Calculated properties

| Formula | Space group | Functional | Result |
|---|---|---|---|
| TlDySe<sub>2</sub> | #166 | HSE06 | cell volume (hexagonal axes, Z = 3) 349.7 Å³ |
| TaNbC | #156 | SevenNet-l3i5 (machine-learned potential) | cell volume (Z = 1) 42.58 Å³ |